DFT results

crystal  space group  functional  result
amorphous AsTe (atomic ratio As:Te = 16:84)  -  a learned potential  specific mass 5.723 g/cm³; atomic number density 28.923 atoms/nm³; mean coordination number 2.575
CoNi9Pt2  P4/mmm  r²SCAN  volumetric mass density 11.77 g/cm³; mean nearest-neighbor separation 2.496 Å; lattice parameter a 3.602 Å; lattice constant c 10.63 Å; mean distance between the platinum site and the 12 closest atoms 2.561 Å
Cd3STe2  Imm2  r2SCAN+rVV10  volumetric mass density 5.56 g/cm³; energy relative to competing phases 21 meV per atom; cohesive energy 2.58 eV/atom
N7Nd3Th4  R3  PBEsol  volumetric mass density 10.31 g/cm³; energy relative to competing phases 0 meV per atom; electronic density of states at the Fermi level N(E_F) 0.33 per eV per atom